Simulation summary

DFT (r2SCAN) gives B8Mn9Pt2 (Pbam, no. 55) (remark: the magnetic order is undecided) a total spin moment per formula unit of 0.00 μB.

r2SCAN+rVV10 predicts that RuTe3V (P2_1/m, no. 11) has a total spin moment per formula unit of 0.00 μB.

DFT (r2SCAN) predicts that SmVO4 (I41/amd) (remark: 4f moments left out) has a total spin moment per formula unit of 0.00 μB.

vdW-DF-cx gives Ta3Mn3Sb2 (Pmm2) (remark: another spin order may be lower) a total spin moment per formula unit of 5.46 μB.

r2SCAN+rVV10 predicts that K2MnTe4Zn2 (C2/m, no. 12) has a total spin moment per formula unit of 0.00 μB.

DFT (r2SCAN) gives Fe4LuMn3O12 (Immm, no. 71) (remark: another spin order may be lower) a total spin moment per formula unit of 4.0 μB.

DFT (r2SCAN) predicts that Au4Y3Zn2 (Amm2, no. 38) has a total spin moment per formula unit of 0.00 μB.

DFT (r2SCAN) predicts that Co2S3 (R3) has a total spin moment per formula unit of 1.0 μB.